With r²SCAN+D3(BJ), we obtain for V2ReS3Se3 (Cm) an E_f of -0.87 eV per atom.
With HSE06, we obtain for F on O's site in Cu2HgO4 (I41/a) a (0/+1) thermodynamic transition level above the valence band edge of 0.75 eV and a (0/+1) thermodynamic transition level below the conduction band edge of 0.85 eV.
Calculations on the interface between NiAl (110) and polar orthorhombic hafnia-structured ZrO2 (110) with r²SCAN+rVV10 (remark: this method failed a lab check: a work of adhesion's change between two substrates) yield a reversible work per unit area to separate the interface into two free surfaces of 1.68 J/m², an adhesion energy W_ad (capped at twice the metal's surface energy) of 1.68 J/m² and a wetting angle θ of 99.1 degrees.
Calculations on Bi25GaO39 (P1) with HSE06 yield an E_f of -1.14 eV per atom.
Calculations on K2ThSe3 (C2/m) with r²SCAN+rVV10 yield a NN Th–Se separation of 2.92 angstrom and a NN K–Se separation of 3.17 angstrom.
With r²SCAN+rVV10 with HSE06 band edges, we obtain for AgAlTe2 (110) (I-42d) deposited on AgGaTe2 (110) (I-42d) a ΔE_v (AgAlTe2 relative to AgGaTe2) of -0.284 eV and a ΔE_c (AgAlTe2 relative to AgGaTe2) of 0.619 eV.
Calculations on P(Al) in ordered In0.75Al0.25P (P-43m) with r²SCAN with HSE06 band edges yield a number of unpaired electrons (q = +2) of 0.00, a number of unpaired electrons (q = +1) of 1, a number of unpaired electrons (q = 0) of 0.00 and a number of unpaired electrons (q = -1) of 1.
With r2SCAN, we obtain for RaNH (I4mm) an electron mass m* in the basal (ab) plane of 0.27 m_e and an electron m* (∥ c) of 0.25 m_e.
Calculations on CaPtGa2Al (Imm2) with r2SCAN yield a NN Pt–Al separation of 2.48 angstrom, a NN Pt–Ga separation of 2.48 angstrom and a NN Ca–Ga separation of 3.17 angstrom.
Calculations on SnGe5Si2 (Cmm2) (+4.5% biaxial strain in the (001) plane, other dimensions held) with HISS+SOC (remark: doubtful) yield a theoretical E_g of 0.27 eV.
Calculations on Cu70Zr18Si12 glass with r2SCAN (remark: a learned potential made the glass) yield a mass per unit volume of 7.731 g cm⁻³ and a formation energy E_f of -0.137 eV per atom.
With r2SCAN, we obtain for BaPr2FeS5 (I4/mcm) a maximum sphere-projected spin moment m_s without 4f moments of 3.24 μB.
With r²SCAN+rVV10, we obtain for K2ScPuS4 (P2/m) a net magnetization of 0.00 μB per atom.
Calculations on negative charge carriers (e⁻) in NaCaSiO3(OH) (P21) with r²SCAN+SOC yield a thermopower at room temperature for a doping level of 1e+18 cm⁻³ of -397 uV/K, a thermopower at room temperature for a doping level of 1e+19 cm⁻³ of -207 uV/K and a thermopower at room temperature for a doping level of 1e+20 cm⁻³ of -66 uV/K.
With r²SCAN+rVV10, we obtain for ordered Sr4Sb0.5As2.5 (I-4) a second-order elastic constant C11 of 79.5 GPa, a second-order elastic constant C12 of 20.0 GPa, a second-order elastic constant C13 of 19.2 GPa, a second-order elastic constant C33 of 86.6 GPa, a second-order elastic constant C44 of 17.2 GPa and a second-order elastic constant C66 of 12.4 GPa.
Calculations on TaFeNi2 (P4/mmm) with r2SCAN yield an E_f of -0.13 eV per atom.
Calculations on BaLaSi2 (Cmcm) with r2SCAN yield a magnitude of the La quadrupole coupling constant of 52.3 MHz, a highest-frequency La NQR line of 11.2 MHz, an electric field gradient V_zz at Si of 2.72 ×10²¹ V/m² and an asymmetry parameter η of the Si EFG tensor of 0.74.
Calculations on K2Li2CeSe4 (C2/m) with r²SCAN+rVV10 yield a magnitude of the Li quadrupole coupling constant of 0.033 MHz, a highest-frequency Li NQR line of 0.017 MHz, an electric field gradient V_zz at Ce of 6.85 ×10²¹ V/m² and an asymmetry parameter η of the Ce EFG tensor of 0.02.
With rev-vdW-DF2, we obtain for SnPt4SSe9 (P3m1) an E_f of -0.38 eV per atom.
With r²SCAN and r²SCAN+rVV10, we obtain for Cs2Sn(NH2)6 (P-3) a static dielectric constant κ of 6.3.
Calculations on MgPtIn5 (P4/mmm) with r2SCAN yield a spectral reflectance R(λ) at 450 nm of 78 %, a spectral reflectance R(λ) at 550 nm of 82 %, a spectral reflectance R(λ) at 633 nm of 82 % and a spectral reflectance R(λ) at 650 nm of 81 %.
Calculations on YSc4GaN6 (P2/m) (under uniaxial strain of +3% in the [100] direction) with r2SCAN yield a CBM effective mass of 0.29 m_e.
With r2SCAN, we obtain for Mg2ZrCo (P4mm) an unscreened Drude plasma energy of 3.62 eV, a lowest plasmon energy of 13.01 eV, a solar absorptivity of the opaque material of 43 %, a luminous transmittance of a 10 nm thick film of 23 % and an average interband ε₂ between 800 and 2500 nm of 32.
Calculations on Mg6Nb4O15F (Cm) with GW (G0W0@r²SCAN) yield a theoretical HOMO-LUMO energy gap ΔE_HL of 3.140 eV.